DFT results

- Sc₂Ga₃N₅ (Imm2, no. 44): r2SCAN+rVV10 unit cell volume 249.2 Å³, number of formula units Z 2
- Sr₃Y₂Sb₄ (R3, no. 146): r2SCAN unit cell volume (hexagonal axes, Z = 9) 2702 Å³
- NiSi₂S₅ (Pnma, no. 62): r2SCAN+rVV10 unit cell volume (32 atoms) 631.0 Å³
- BiCu₈Ga₇O₁₆ (P1, no. 1): r2SCAN volume of the unit cell (32 atoms) 394.9 Å³
- PdIn₃ (I4̄, no. 82): r2SCAN unit cell volume (Z = 8) 691.5 Å³
- YCuSnS₃ (Ama2, no. 40): SevenNet-l3i5 (machine-learned potential) unit-cell volume 528.3 Å³, number of formula units Z 4
- Cs3KAu2AsP (Pm): HSE06 cell volume V 281.3 Å³, number of formula units Z 1
- Si₂Te (Cmcm, no. 63): rVV10 cell volume V 318.0 Å³, number of formula units Z 4
- CaSc₅Au₆ (Immm, no. 71): r2SCAN unit-cell volume (Z = 2) 478.3 Å³
- Ba₃ZnCrO₆ (R3̄c, no. 167): PBE+U unit cell volume (hexagonal axes) 1018 Å³, number of formula units Z 6, volume per atom 15.43 Å³
- Zn₅HgSe₅Te (P3m1, no. 156): Stillinger-Weber (force field) cell volume (12 atoms) 295.2 Å³, volume per atom 24.60 Å³
- fergusonite LaNbO4 (C2/c): PET-MAD-S 1.6+D3(BJ) (machine-learned potential) cell volume V 328.1 Å³, number of formula units Z 4